Simulation summary

compound  symmetry  method  remark  result  experiment
Nd2B6O10(OH)4·H2O  No. 15  r2SCAN+rVV10  4f levels left out  ΔE_hull 0.0 meV per atom; theoretical density 3.68 g/cm³  -
V2MoO8  No. 12  r²SCAN  -  ΔE_hull 74 meV per atom; cohesive energy per atom 5.68 eV atom⁻¹; theoretical density 3.94 g/cm³  -
InGeO3  No. 15  r²SCAN  -  ΔE_hull 134 meV per atom; cohesive energy per atom 4.58 eV atom⁻¹; theoretical density 5.66 g/cm³  -
La3AgGeS7  P63  r²SCAN  -  ΔE_hull 0.0 meV per atom; cohesive energy per atom 5.04 eV atom⁻¹; theoretical density 4.86 g/cm³  density = 4.966 g/cm³ (hexagonal, calculated from X-ray cell)
BaAl2Te4  No. 87  r2SCAN+rVV10  -  ΔE_hull 70 meV per atom; cohesive energy per atom 3.81 eV atom⁻¹; theoretical density 4.82 g/cm³; energy of formation including the spin-orbit interaction -0.982 eV atom⁻¹  -
C10H12CuN4O6S2  No. 2  r2SCAN+rVV10  -  ΔE_hull 211 meV per atom; cohesive energy per atom 4.73 eV atom⁻¹; theoretical density 1.94 g/cm³  -
Cs6H3IBr2  No. 12  r2SCAN+rVV10  -  ΔE_hull 49 meV per atom; cohesive energy per atom 2.43 eV atom⁻¹; theoretical density 3.73 g/cm³; energy of formation including the spin-orbit interaction -1.086 eV atom⁻¹  -
AgMnPaS4  No. 74  r²SCAN  -  ΔE_hull 0.0 meV per atom; cohesive energy per atom 4.72 eV atom⁻¹; theoretical density 5.45 g/cm³; energy of formation including the spin-orbit interaction -1.255 eV atom⁻¹  -
Eu3GaO6  Cmc21  r²SCAN  -  ΔE_hull 0.0 meV per atom; cohesive energy per atom 5.55 eV atom⁻¹; theoretical density 7.33 g/cm³  -
zinc-blende AlP  -  r²SCAN  -  ΔE_hull 0.0 meV per atom; cohesive energy per atom 4.23 eV atom⁻¹; theoretical density 2.34 g/cm³  cohesive energy = 198 kcal/mol, or 4.29 eV per atom (zincblende), density = 2.4 g/cm³ (cubic, 300 K)
ordered TlSe0.5S0.5  No. 69  r2SCAN+rVV10  -  ΔE_hull 4 meV per atom; cohesive energy per atom 2.97 eV atom⁻¹; theoretical density 7.96 g/cm³; energy of formation including the spin-orbit interaction -0.302 eV atom⁻¹  -
Na3ScI4Br2  No. 5  r2SCAN+rVV10  -  ΔE_hull 25 meV per atom; cohesive energy per atom 3.21 eV atom⁻¹; theoretical density 3.84 g/cm³; energy of formation including the spin-orbit interaction -1.559 eV atom⁻¹  -